Simulation summary

Within r²SCAN+rVV10, AgInCr$_4$Te$_8$ (space group F-43m) is found to have a plasma frequency of 0.41 eV, a rms Fermi velocity of 2.26 ×10⁵ m/s, a resistivity times mean free path of 821 ×10⁻¹⁶ Ω m² and a spin polarisation of current of -51 %. Within LDA (VWN), Ce2CuO4 (space group I4/mmm) is found to have a net moment of 0.2 μB/atom. Mn$_3$Rh$_{12}$Ir (space group P4/mmm) was studied in r²SCAN, where its states at the Fermi level equals 1.01 per eV per atom. beta-Mn$_3$Al$_9$Si was studied in r²SCAN, where its net moment equals 0.4 μB/atom. Within r²SCAN and HSE06, SrRuTeO$_6$ (space group P312) is found to have a static permittivity of 10. Hole carriers in Na$_5$Zr$_2$F$_{13}$ (space group C2/m) was studied in HSE06+SOC (remark: The holes are so heavy that they may hop rather than move in bands, which the calculation assumes), where its Seebeck coefficient at 600 K (doping 1e+18 per cm³) equals 824 μV/K, its Seebeck coefficient at 600 K (doping 1e+19 per cm³) equals 626 μV/K, its Seebeck coefficient at 600 K (doping 1e+20 per cm³) equals 428 μV/K and its Seebeck coefficient at 600 K (doping 1e+21 per cm³) equals 227 μV/K. Within HSE06, MgAlInHfO$_6$ (space group R3) is found to have a theoretical band gap of 5.4 eV. Within r²SCAN, Sr$_2$PdZn$_4$Si$_3$ (space group P-4m2) is found to have an electrons per atom (filled shells, Pd 4d) of 9.6, a band centre from the Fermi level (filled shells, Pd 4d) of -3.06 eV, an electrons per atom (filled shells, Zn 3d) of 10, a band centre from the Fermi level (filled shells, Zn 3d) of -7.69 eV, an electrons per atom (filled shells, Si 3p) of 4.0 and a band centre from the Fermi level (filled shells, Si 3p) of -2.80 eV. LaInSe$_2$ (space group Amm2) was studied in r²SCAN+rVV10, where its hole mass (along a) equals 0.22 m_e, its hole mass (along b) equals 0.37 m_e and its hole mass (along c) equals 1.1 m_e. γ-P$_3$N$_5$ (space group Imm2) (pressure: 4 GPa) was studied in r²SCAN, where its lowest optical phonon at the zone centre (negative if imaginary) equals 270.3 cm⁻¹, its mean lattice thermal conductivity at 300 K equals 100.4 W/(m K) and its mean lattice thermal conductivity at 300 K with a single isotope of each element equals 100.7 W/(m K). Within r²SCAN+rVV10 shifted to the HSE06 gap, AuTeBr8 (space group P-1) is found to have a refractive index at 589 nm (at 28° from c) of 2.47, a refractive index at 589 nm (at 36° from b) of 2.87 and a refractive index at 589 nm (at 18° from a) of 3.02. Within optPBE-vdW, ScCl$_3$ (space group Pmmn) (constrained to the YCl$_3$ lattice) is found to have a theoretical smallest direct gap of 2.828 eV. C$_{12}$H$_6$F$_6$N$_2$O (space group C2/c) was studied in r²SCAN+rVV10, where its electron mass (at 9° from c) equals 3.5 m_e, its electron mass (at 9° from the normal to the bc plane) equals 16 m_e and its electron mass (along b) equals 20 m_e. Within r²SCAN, crystalline NbZrC$_2$ on top of a-Al$_2$O$_3$ (remark: a learned potential made the glass) is found to have a work function of the parted electrode of 3.366 eV and a unrelaxed work of separation of 1.312 J/m². Within r²SCAN+rVV10, amorphous Ge36As26Se38 (remark: a learned potential made the glass) is found to have a density of 4.697 g/cm³, a Young's modulus of 32.245 GPa, a mean coordination of 2.990, a mean bond length of 2.450 Å and a formation energy of -0.062 eV/atom. The 119Sn Mössbauer effect in VCuSn$_4$ (space group P4/mcc) was studied in r²SCAN, where its isomer shift against CaSnO3 or SnO2 (Sn) equals 2.32 mm/s, its quadrupole splitting (Sn) equals 1.36 mm/s, its field gradient Vzz (Sn) equals -15.9 ×10²¹ V/m² and its field gradient's asymmetry (Sn) equals 0.45. CsFe$_2$As$_2$ (space group I4/mmm) was studied in GGA-PBEsol, where its density of states within about 0.2 eV of the Fermi level equals 0.821 states/eV per atom, its spin polarisation near the Fermi level equals -65.47 %, its shear modulus (Hill average) equals 30.07 GPa, its Young's modulus (Hill average) equals 75.66 GPa, its elastic constant C11 equals 86.17 GPa and its elastic constant C12 equals 42.14 GPa. Within HSE06+SOC, hole carriers in Ba$_2$ZrTaS$_6$ (space group P2$_1$/c) is found to have a Seebeck coefficient at 600 K (doping 1e+18 per cm³) of -18 μV/K, a Seebeck coefficient at 600 K (doping 1e+19 per cm³) of -18 μV/K, a Seebeck coefficient at 600 K (doping 1e+20 per cm³) of -19 μV/K and a Seebeck coefficient at 600 K (doping 1e+21 per cm³) of -23 μV/K. YNi2Cu2Zn (space group Cmmm) was studied in r²SCAN, where its net moment equals 0.0 μB/atom. Mn2Fe3Si (space group R-3m) was studied in r²SCAN, where its shear modulus equals 92 GPa and its Young's modulus equals 223 GPa. Zn4SeTe2S (space group Cm) (+1.6% uniaxial strain along [001]) was studied in GGA-PBEsol, where its mean electron mass equals 0.11 m_e. P-4m2 InGaP2(112) [zincblende (110)] on F-43m ScAuSn(110) was studied in r²SCAN+rVV10, where its work of separation equals 1.53 J/m², its shortest distance across equals 2.51 Å and its interface dipole equals 0.28 eV. Within r²SCAN+rVV10, BiS$_2$ (space group C2/m) is found to have a volume of 24 Å³/atom. Within r²SCAN+rVV10, the rhombohedral NaBiO$_3$(0001)/rhombohedral La$_4$Ti$_3$O$_{12}$(0001) interface is found to have a work of separation of 1.42 J/m², a shortest distance across of 2.29 Å and an interface dipole of -1.04 eV. Zr$_4$In$_2$N (space group I4$_1$/amd) was studied in r²SCAN, where its mean Bader basin volume (Zr) equals 17.2 Å³, its mean Bader basin volume (In) equals 28.0 Å³ and its mean Bader basin volume (N) equals 12.1 Å³. $\mathrm{Ge_{Nb}}$ in non-crystalline Nb–O (28.6 at.% Nb and 71.4 at.% O) was studied in HSE06 (remark: this method missed its lab check; a learned potential made the glass), where its standard deviation over sites of the vertical level above valence band (charge 0 to -1) equals 0.20 eV and its standard deviation over sites of the vertical level above valence band (charge -3 to -2) equals 0.43 eV. Within HSE06+D3, TiV2S7 (space group P-1) is found to have a theoretical band gap of 0.7 eV. Within r²SCAN, Mg$_{15}$Si (space group P-6m2) is found to have a volume of 22 Å³/atom. In$_5$CN$_4$ (space group I4/m) ((110) plane strained biaxially by +0.75%) was studied in r²SCAN, where its lattice constant c equals 4.721 Å, its density equals 8.188 g/cm³, its mean distance to the nearest neighbour equals 2.322 Å, its shortest distance from C to its first shell of neighbours equals 2.343 Å, its longest distance from C to its first shell of neighbours equals 2.364 Å and its strain normal to the (110) plane equals -0.599 %. Cs$_2$CeAs$_2$O$_6$ (space group C2/m) was studied in r²SCAN+rVV10 shifted to the HSE06 gap, where its refractive index at long wavelengths equals 1.98, its electronic permittivity equals 3.90, its refractive index at 589 nm equals 2.12, its birefringence at long wavelengths equals 0.187, its birefringence at 589 nm equals 0.249 and its onset of direct absorption at 1 per μm equals 2.72 eV. CrPt$_5$ (space group Cmmm) was studied in r²SCAN, where its theoretical band gap with spin-orbit coupling equals 0.00 eV. Sc4MgCuGa2 (space group R-3m) was studied in r²SCAN, where its mean interband ε2 from 800 to 2500 nm equals 26.